First-principles data

Within r²SCAN, Zr3WN6 in Cmc21 is found to have a √⟨u_a²⟩ of Zr at 298 K of 0.059 angstrom, a √⟨u_b²⟩ of Zr at 298 K of 0.064 angstrom, a u_rms,∥c(Zr, 298 K) of 0.059 angstrom, a √⟨u_a²⟩ of W at 298 K of 0.058 angstrom, a √⟨u_b²⟩ of W at 298 K of 0.053 angstrom and a u_rms,∥c(W, 298 K) of 0.049 angstrom.